DFT results

We ran DFT-PBEsol on ordered MoP<sub>1.5</sub>As<sub>0.5</sub> [Cm] and found that its cell volume is 178.9 Å³ and its number of atoms in the cell is 12.

We ran DFT-HSE06 on Hf11Mo [Immm] and found that its cell volume (24 atoms) is 531.2 Å³.

We ran DFT-r2SCAN on LaPtSb<sub>3</sub> [Pbcm] and found that its cell volume is 1059 Å³ and its number of formula units Z is 8.

When MgZn<sub>5</sub>S<sub>2</sub>Se<sub>4</sub> [Cm] is calculated with DFT-PBEsol, the cell volume (Z = 2) is 525.7 Å³.

We ran DFT-PBEsol on ZrTiTa<sub>3</sub>Si<sub>4</sub> [P2<sub>1</sub>] and found that its cell volume is 285.0 Å³ and its number of atoms in the cell is 18.

We ran DFT-r2SCAN on Li<sub>2</sub>NpTiS<sub>4</sub> [P2/m] and found that its cell volume (8 atoms) is 150.6 Å³.

When Mg2CoIr5B2 [P4/mbm] is calculated with DFT-r2SCAN, the cell volume is 255.6 Å³ and the number of atoms in the cell is 20.

We ran HSEsol on Heusler Ru<sub>2</sub>MnSi [Fm-3m] and found that its cell volume is 199.5 Å³ and its number of formula units Z is 4.

When PbSiAs<sub>2</sub> [R3m] is calculated with r²SCAN+rVV10, the cell volume (hexagonal axes) is 347.7 Å³ and the number of formula units Z is 3.

We ran DFT-r2SCAN on InZrS<sub>2</sub> [P6<sub>3</sub>/mmc] and found that its cell volume (Z = 2) is 189.7 Å³.

We ran DFT-r2SCAN on Ti4MoC4N [R-3m] and found that its cell volume (hexagonal axes) is 300.3 Å³, its number of formula units Z is 3 and its volume per atom is 10.01 Å³.

When MnCo<sub>3</sub>NiAl<sub>4</sub> [Cmmm] is calculated with DFT-r2SCAN, the cell volume is 423.0 Å³ and the number of atoms in the cell is 36.

When Sn<sub>4</sub>C<sub>2</sub>AsSe [P-6m2] is calculated with DFT-HSE06, the cell volume (Z = 1) is 147.8 Å³.

When Mn<sub>6</sub>Co<sub>5</sub>Ni [Immm] is calculated with DFT-PBEsol, the cell volume is 269.8 Å³, the number of atoms in the cell is 24 and the volume per atom is 11.24 Å³.

We ran LAK on cubic thorium dioxide and found that its cell volume is 180.8 Å³ and its number of atoms in the cell is 12.

When Rb<sub>3</sub>Pm<sub>2</sub>AcTe<sub>6</sub> [C2/m] is calculated with r²SCAN+rVV10, the cell volume is 957.8 Å³ and the number of formula units Z is 2.

When Cs2NaLiSe2 [P-4m2] is calculated with DFT-r2SCAN, the cell volume is 190.4 Å³ and the number of atoms in the cell is 6.

When Zn<sub>9</sub>Ga<sub>4</sub>Te<sub>11</sub> [Pm] is calculated with r²SCAN+rVV10, the cell volume is 673.4 Å³ and the number of formula units Z is 1.

We ran PET-OMAD-S (machine-learned potential) on Cs<sub>2</sub>TlInCl<sub>6</sub> [P4/mmm] and found that its cell volume (Z = 1) is 320.4 Å³.

We ran DFT-r2SCAN on ScCoP [Pnma] and found that its cell volume is 161.9 Å³ and its number of atoms in the cell is 12.

We ran DFT-PBEsol on FeNiP<sub>2</sub>Br<sub>2</sub> [Pm] and found that its cell volume is 100.1 Å³ and its number of formula units Z is 1.

When K<sub>2</sub>Ba<sub>6</sub>Cr<sub>2</sub>ZrTiRu<sub>4</sub>O<sub>24</sub> [C2/m] is calculated with DFT-r2SCAN, the cell volume is 1018 Å³ and the number of formula units Z is 2.

When Hg5Cu3 [P4/mmm] is calculated with optB88-vdW, the cell volume (Z = 1) is 154.7 Å³.

When BaCa<sub>2</sub>Ti<sub>3</sub>O<sub>9</sub> [Cmmm] is calculated with DFT (LDA), the cell volume (30 atoms) is 344.1 Å³.

We ran DFT-r2SCAN on Tl<sub>12</sub>SiO<sub>4</sub>(TeO<sub>3</sub>)<sub>4</sub> [I-43m] and found that its cell volume (Z = 2) is 1370 Å³.

When HfSiO4 [I41/amd] is calculated with SevenNet-l3i5 (machine-learned potential), the cell volume (Z = 4) is 263.6 Å³ and the volume per atom is 10.98 Å³.

When Cr<sub>2</sub>Cl<sub>3</sub>I<sub>3</sub> [Amm2] is calculated with rev-vdW-DF2, the cell volume is 475.8 Å³ and the number of formula units Z is 2.

We ran Stillinger-Weber (force field) on CdHg<sub>4</sub>SeTe<sub>4</sub> [Imm2] and found that its cell volume is 649.9 Å³ and its number of formula units Z is 2.

When K<sub>2</sub>CaMgF<sub>6</sub> [Fm-3m] is calculated with DFT (LDA), the cell volume is 564.1 Å³ and the number of formula units Z is 4.

When Si7C [P3m1] is calculated with PET-MAD-S 1.6 (machine-learned potential), the cell volume (8 atoms) is 140.5 Å³.

When dimanganese boride (Mn<sub>2</sub>B) [Cmcm] is calculated with DFT-r2SCAN, the cell volume (Z = 4) is 121.0 Å³.

We ran r²SCAN+rVV10 on BiSb<sub>7</sub>Te<sub>12</sub> [C2/m] and found that its cell volume (80 atoms) is 2650 Å³ and its volume per atom is 33.12 Å³.